Calculated properties

compound	symmetry	functional	remark	magnetic moment per formula unit [μB]
trigonal Ti7V2Sn2C8	P3m1	r2SCAN meta-GGA	the magnetic order is undecided	0.50
tetragonal Na3Fe2F7	I4/mmm	r2SCAN meta-GGA	-	0.00
rhombohedral TlCaI3	R3c	HSEsol	-	0.00
IrNiO4	I41md	HSE12	-	0.79
MgGaSbTe	Pmm2	r²SCAN+rVV10	-	0.00
WRe3O8	P2	r2SCAN meta-GGA	-	0.7
monoclinic Li2AgTcCl8	C2/m	r2SCAN meta-GGA	-	0.00
monoclinic CsAgCuF6	C2/c	r²SCAN+rVV10	-	0.00
orthorhombic Co3IrPd2	Amm2	r2SCAN meta-GGA	-	7.76
Mn5Ni3Al5	R3m	GGA-PBE	another spin order may be lower	6.14
Sr2CeMnO6	P21/c	r2SCAN meta-GGA	-	0.00
Ti4Re2OsPd	P4/mmm	r2SCAN meta-GGA	-	0.00
trigonal lead(IV) oxide (PbO2)	P-3m1	r²SCAN+rVV10	-	0.00
tetragonal Sc4MnAg3	P4/mmm	r2SCAN meta-GGA	-	0.00
orthorhombic zirconium molybdenum phosphate (Zr2MoO4(PO4)2)	Pbcn	r²SCAN+U	-	0.00
cubic Li2AuZn	F-43m	r2SCAN meta-GGA	-	0.00
monoclinic Ni2CrWO8	P2	r2SCAN meta-GGA	-	0.00
triclinic Ag5Fe4Ga3Se12	P1	r2SCAN meta-GGA	-	0.00
Co2NiAgAl4	Pmmm	GGA-PBE	another spin order may be lower	1.13
Nb2Ni3Al	R-3m	r2SCAN meta-GGA	-	2.6
hexagonal Cr2SbTe2	P6_3/mmc	rev-vdW-DF2	another spin order may be lower	5.48
Cu3Au-type Ni3Mn	-	GGA-PBE	-	4.51
tetragonal NpPd2Ge2	I4/mmm	DFT-LDA	other calculations of this phase find no net moment	3.80
cubic double perovskite Ba2YBiO6	-	r2SCAN meta-GGA	-	0.00
monoclinic cobalt(II) pyrovanadate (Co2V2O7)	C2/m	r2SCAN meta-GGA	other calculations of this phase find no net moment	6.00
tetragonal Pd3FeCu2	P4/mmm	DFT-LDA	-	3.66
hexagonal Re4TcC3	P6_3/mmc	r2SCAN meta-GGA	-	0.00
tetragonal CaPd2Ge2	P4/nmm	r2SCAN meta-GGA	-	0.00
rhombohedral KSmTe2	R-3m	r²SCAN+rVV10	4f moments left out	0.00
ScFe8In4	I4/mmm	r2SCAN meta-GGA	-	21.20
tetragonal RuNi12Ga3	P4/mmm	MS-PBEl	another spin order may be lower	6.02
Ca3MgSe4	P4/mmm	r²SCAN+rVV10	-	0.00